Computed values

## La₂AlSi (010) surface in Pmc2₁, No. 26, 18.2 Å thick film
rev-vdW-DF2 results
remark: doubtful: it includes the strain energy of another functional's geometry
surface energy γ: 1.23 J/m2

## La₂Pd₂Al (310) surface in Immm, No. 71
r2SCAN results
surface energy γ: 1.10 J/m2

## Cs₂MgCl₄ (101) surface in Pnma, No. 62, terminated by 2 Cl, with Cs and Cl beneath
r2SCAN+rVV10 results
surface energy γ: 0.24 J/m2

## MgSc₃In (001) surface in Cmcm, No. 63, 7.0 Å thick film
PBEsol results
surface energy γ: 1.23 J/m2

## Hf₃Si₂ (110) surface in P4/mbm, No. 127
r2SCAN results
surface energy γ: 2.41 J/m2

## BaBi₂O₆ (21̄1̄2) surface in P3̄1m, No. 162
r2SCAN results
surface energy γ: 0.84 J/m2

## MnSnF₆ (011̄2) surface in R3̄, No. 148, F-terminated, with 2 F beneath
r2SCAN+U results
surface energy γ: 0.39 J/m2

## Hf₂AgN (021) surface in Cmcm, No. 63
r2SCAN results
surface energy γ: 2.03 J/m2

## zincblende GeSi (111) surface in F4̄3m, No. 216
r2SCAN+rVV10 results
remark: may be polar
surface energy γ: 1.73 J/m2

## K₂SmP₂S₇ (001) surface in C2, No. 5, K-terminated, with S beneath
r2SCAN+rVV10 results
surface energy γ: 0.14 J/m2

## Sb2C4O5F12 in C2/c, (001) surface
r2SCAN+D4 results
surface energy γ: 0.12 J/m2

## BaUTe₄ (100) surface in C2/m, No. 12, 12.3 Å thick film
r2SCAN results
surface energy γ: 0.37 J/m2

## MgZrSb (210) surface in Pnma, No. 62
r2SCAN results
surface energy γ: 0.85 J/m2

## Ta₂As (001) surface in P4/nmm, No. 129
r2SCAN+rVV10 results
surface energy γ: 0.45 J/m2

## MgCd₃O₄ (210) surface in P4̄3m, No. 215, terminated by a half-occupied layer of MgCd, with O beneath
r2SCAN results
surface energy γ: 1.35 J/m2

## NaCuS₂ (100) surface in Pnnm, No. 58
r2SCAN+rVV10 results
surface energy γ: 0.49 J/m2